First-principles data

In<sub>4</sub>As<sub>3</sub>Sb (Pmm2, no. 25) by r2SCAN → volume of the unit cell 241.0 Å³, number of formula units Z 1, volume per atom 30.13 Å³
La<sub>2</sub>SbSe (P4/mmm, no. 123) by SevenNet-0 (machine-learned potential) → unit-cell volume (Z = 1) 128.4 Å³
Ga<sub>3</sub>Al<sub>2</sub>P<sub>5</sub> (Imm2, no. 44) by PBEsol → volume of the unit cell (20 atoms) 405.2 Å³
Sr<sub>2</sub>CuTaO<sub>6</sub> (Fm-3m, no. 225) by PBE → unit cell volume (40 atoms) 505.2 Å³
half-Heusler LuPtBi (F-43m) by OFR2 → volume of the unit cell (Z = 4) 285.1 Å³
Y<sub>3</sub>AgAl<sub>5</sub> (P-62m, no. 189) by r2SCAN → unit cell volume (9 atoms) 189.0 Å³
Ra<sub>9</sub>Hg<sub>2</sub>Se<sub>9</sub> (Cmcm, no. 63) by r2SCAN+rVV10 → volume of the conventional unit cell (Z = 4) 3042 Å³
LuTi2Co3 (P4/mmm) by r2SCAN+rVV10 → cell volume V 86.93 Å³, number of atoms in the cell 6